With r2SCAN+rVV10, we obtain for TiVSi (P4/nmm, no. 129) (uniaxial strain ∥ [100]: -2%) a mean density of states in a window of roughly ±0.2 eV centred on E<sub>F</sub> of 0.502 states/eV per atom. Calculations on a Pd<sub>3</sub>Te(1 1 0) slab (I-4, no. 82) (14.4 Å thick film) with WC yield a mean density of states in a window of roughly ±0.2 eV centred on E<sub>F</sub> of 0.453 states/eV per atom. With r²SCAN, we obtain for MnRh2Ti (Fm-3m) a mean density of states in a window of roughly ±0.2 eV centred on E<sub>F</sub> of 0.315 states/eV per atom, an average Fermi velocity of 3.636 10⁵ m/s, an electron spin polarization in an energy window around E<sub>F</sub> of 18.97 % and a largest single-site spin moment (m<sub>max</sub>) of 4.074 μB. With TASK, we obtain for 1T-NbTe<sub>2</sub> (uniaxial strain ∥ [11-20]: -0.8%) a mean density of states in a window of roughly ±0.2 eV centred on E<sub>F</sub> of 0.580 states/eV per atom and an average Fermi velocity of 4.891 10⁵ m/s. Calculations on Ni<sub>5</sub>Si (P-62m, no. 189) (lattice fixed to that of Cu<sub>5</sub>Si) with SCAN yield a mean density of states in a window of roughly ±0.2 eV centred on E<sub>F</sub> of 1.455 states/eV per atom. Calculations on a Sc<sub>3</sub>Ir<sub>2</sub>Ni(1 0 1) slab (P4/mmm, no. 123) (6.0 Å thick film) with r²SCAN yield a mean density of states in a window of roughly ±0.2 eV centred on E<sub>F</sub> of 0.537 states/eV per atom. Calculations on MgAs<sub>2</sub> (P2<sub>1</sub>/m, no. 11) with HSE yield a mean density of states in a window of roughly ±0.2 eV centred on E<sub>F</sub> of 0.055 states/eV per atom. Calculations on MgSc<sub>2</sub>Se (R-3m, no. 166) with LDA yield a mean density of states in a window of roughly ±0.2 eV centred on E<sub>F</sub> of 0.773 states/eV per atom and an average Fermi velocity of 2.718 10⁵ m/s.